According to DFT (r2SCAN), LaYIn3 in Cmcm has a magnetisation of 0.033 T and a spin polarisation at Fermi level of 20 %.

At the r2SCAN+U level, the titanium vanadium oxide Ti6VO12 in P-1, triclinic shows a magnetisation of 0.30 T.

At the r2SCAN+U level, Cs2Pu3O6 in C2/m shows a magnetisation of 0.70 T.

At the r2SCAN+rVV10 level, BaAuPuTe3 in Cmcm shows a magnetisation of 0.30 T.

According to DFT (r2SCAN), the strontium europium fluoride SrEuF4 in P4/mmm, tetragonal has a magnetisation of 0.84 T.

According to DFT (r2SCAN), the Fe-Ni compound FeNi in P4/nmm, tetragonal has a magnetisation of 1.79 T and a spin polarisation at Fermi level of -66 %. Experimentally, FeNi (fcc, Fm-3m) has a saturation magnetisation of 1.6 T.

At the DFT (r2SCAN) level, Ag6PF12 in R-3, rhombohedral shows a magnetisation of 0.040 T and a spin polarisation at Fermi level of -93 %.

According to DFT (r2SCAN), Ni2PtAl in I-4m2 has a magnetisation of 0.23 T and a spin polarisation at Fermi level of -76 %.